{"formula": "GaN (11−20)/Ir (111) interface", "xc": "r²SCAN+rVV10", "remark": "this method failed its lab check", "interface separation energy [J/m²]": 2.31, "work of adhesion (capped at twice the metal surface energy) [J/m²]": 2.31, "contact angle (CA) [degrees]": 102}
{"formula": "Na2O (111)/Fe (110) interface", "xc": "r²SCAN+rVV10", "remark": "this method failed a lab check: a work of adhesion's change between two substrates", "interface separation energy [J/m²]": 0.600, "work of adhesion (capped at twice the metal surface energy) [J/m²]": 0.602, "contact angle (CA) [degrees]": 142}
{"formula": "two-layer SiP2 slab", "xc": "r²SCAN+rVV10", "separation energy per unit area [J/m²]": 0.279, "interlayer shear force constant per unit area [GPa/nm]": 11.8, "interlayer gap between outermost atomic planes [Å]": 1.62}
{"formula": "Fe(110) on Co-ended CoSi(111) (FeSi structure)", "xc": "r²SCAN+rVV10", "interface separation energy [J/m²]": 3.60, "work of adhesion (capped at twice the metal surface energy) [J/m²]": 3.60, "contact angle (CA) [degrees]": 74, "vertical distance across the interface [Å]": 0.98}
{"formula": "tetragonal BaMoO4 (001)/tetragonal BaCu2O2 (001)", "xc": "r²SCAN+rVV10", "work of separation per unit area [J/m²]": 0.940, "closest atomic contact across the interface [Å]": 1.88, "interfacial dipole [eV]": 0.466}
{"formula": "orthorhombic MoO3 (100)/orthorhombic BaZnOS (010)", "xc": "r²SCAN+rVV10", "work of separation per unit area [J/m²]": 0.414, "closest atomic contact across the interface [Å]": 2.83, "interfacial dipole [eV]": 0.550}
{"formula": "cubic LaAlO3 (100)/orthorhombic Cs2S (100)", "xc": "r²SCAN+rVV10", "work of separation per unit area [J/m²]": 1.18, "closest atomic contact across the interface [Å]": 2.84, "interfacial dipole [eV]": 0.991}
{"formula": "Fm-3m TiN(100) on Fm-3m Li2Se(111)", "xc": "r²SCAN+rVV10", "remark": "this method failed a lab check: work of separation", "work of separation per unit area [J/m²]": 0.573}
{"formula": "tetragonal TaRu (101)/monoclinic HfS3 (001)", "xc": "r²SCAN+rVV10", "remark": "this method failed a lab check: work of separation", "work of separation per unit area [J/m²]": 2.42}
{"formula": "Fm-3m ZrN(100) on Fm-3m ThN(100)", "xc": "r²SCAN+rVV10", "work of separation per unit area [J/m²]": 1.37, "closest atomic contact across the interface [Å]": 2.23, "Φ(ZrN) − Φ(ThN) [eV]": -0.279}
{"formula": "hexagonal V2AlC (10-10)/monoclinic SrBi2O4 (100)", "xc": "r²SCAN+rVV10", "remark": "this method failed a lab check: work of separation", "work of separation per unit area [J/m²]": 0.79}
{"formula": "TaN-ended ε-TaN-type TaN (0001)/Os (0001) interface", "xc": "r²SCAN+rVV10", "interface separation energy [J/m²]": 3.10, "work of adhesion (capped at twice the metal surface energy) [J/m²]": 3.10, "contact angle (CA) [degrees]": 98.6, "vertical distance across the interface [Å]": 2.03}